First-principles data

marcasite-type RuN2 was studied in r2SCAN meta-GGA, where its cell volume V (6 atoms) equals 53.86 Å³ and its volume per atom equals 8.977 Å³. Within r2SCAN meta-GGA, Dy2Ni2Sn (P4/mbm) is found to have a cell volume of 194.6 Å³ and a number of formula units Z of 2. Within r2SCAN+rVV10, VO2F (#63) is found to have a unit-cell volume of 185.4 Å³ and a number of atoms in the cell of 16. Within GGA-PBE, Ag3Hf2F14 (C2/m) is found to have a unit cell volume (Z = 2) of 602.3 Å³ and a volume per atom of 15.85 Å³. LiZn13 (Fm-3c) was studied in GGA-PBEsol, where its unit cell volume equals 1728 Å³ and its number of formula units Z equals 8. ZrWSe4 (P1) was studied in r2SCAN+rVV10, where its unit-cell volume equals 417.6 Å³ and its number of atoms in the cell equals 18. Within AM05, 4H-SiC (#186) is found to have a cell volume V of 82.49 Å³ and a number of atoms in the cell of 8. Within r2SCAN meta-GGA, Li2ZnGa3 (#166) is found to have a unit-cell volume (hexagonal axes) of 303.1 Å³ and a number of atoms in the cell of 18. Within revTPSS, In2AlP3 (I-4m2) is found to have a unit cell volume (12 atoms) of 287.2 Å³. Au2Sn2Sb (#36) was studied in GGA-PBEsol, where its unit cell volume (20 atoms) equals 525.5 Å³ and its volume per atom equals 26.27 Å³. PbDyBi3Si3O13 (P63) was studied in r2SCAN meta-GGA, where its unit cell volume (42 atoms) equals 577.9 Å³. Ta2SeS (#187) was studied in r2SCAN+D3(BJ)-ATM, where its volume of the conventional unit cell (4 atoms) equals 64.97 Å³. NbMoPt6Zn4 (I4/mmm) was studied in DFT-LDA, where its unit cell volume equals 341.6 Å³ and its number of formula units Z equals 2. Within r2SCAN meta-GGA, GaAl3N4 (P-43m) is found to have a conventional cell volume (8 atoms) of 85.23 Å³. La2Cu (I4/mcm) was studied in vdW-DF-cx (remark: doubtful: it relaxed to a cell whose proportions differ from the given one's by over 8%), where its unit cell volume (12 atoms) equals 318.6 Å³ and its volume per atom equals 26.55 Å³. La4Y2O9 (#12) was studied in r2SCAN meta-GGA, where its cell volume (Z = 2) equals 477.9 Å³. Within HSE06 hybrid DFT, 2H-MoSe2 is found to have a unit-cell volume of 136.1 Å³ and a number of atoms in the cell of 6. Within r2SCAN meta-GGA, ThGe2 (#65) is found to have a volume of the conventional unit cell (Z = 4) of 282.0 Å³ and a volume per atom of 23.50 Å³. Within GGA-PBEsol, InAl3As4 (#139) is found to have a unit cell volume of 309.8 Å³ and a number of formula units Z of 2. Within HSE06 hybrid DFT, Nb2Fe3Co (#166) (remark: doubtful) is found to have a conventional cell volume (hexagonal axes) of 256.6 Å³ and a number of formula units Z of 3. Within PET-OMat-S (machine-learned potential), Ta2Rh3Au (#6) is found to have a unit-cell volume (Z = 1) of 95.48 Å³. Within SG4, PbSn3Se4 (#65) is found to have a cell volume of 422.8 Å³ and a number of formula units Z of 2. PuSi (#62) was studied in HSE06 hybrid DFT, where its unit-cell volume equals 180.9 Å³, its number of atoms in the cell equals 8 and its volume per atom equals 22.62 Å³. Zn2HfZrO6 (#225) was studied in r2SCAN meta-GGA, where its unit cell volume (40 atoms) equals 537.3 Å³. Within GGA-PBEsol, FeCoGa (#107) is found to have a volume of the unit cell (6 atoms) of 69.22 Å³. Within HSE06 hybrid DFT, Ca8AgPd3 (#89) is found to have a cell volume V (12 atoms) of 350.9 Å³. Within r2SCAN meta-GGA, TaCrGe (#189) is found to have a cell volume V of 129.8 Å³ and a number of formula units Z of 3. Hf5TlPbB8 (#156) was studied in r2SCAN meta-GGA, where its unit cell volume (15 atoms) equals 192.6 Å³. Sr3WCr2MnCu2 (#164) was studied in r2SCAN meta-GGA, where its cell volume V (18 atoms) equals 467.6 Å³. Within WC, tetragonal PbTiO3 (#99) is found to have a cell volume V of 63.29 Å³ and a number of atoms in the cell of 5. Within r2SCAN meta-GGA, Nb5Mo4Fe (#123) is found to have a unit cell volume of 163.4 Å³ and a number of atoms in the cell of 10. Within r2SCAN meta-GGA, Na2MoO4 (Fddd) is found to have a conventional cell volume (Z = 8) of 835.5 Å³.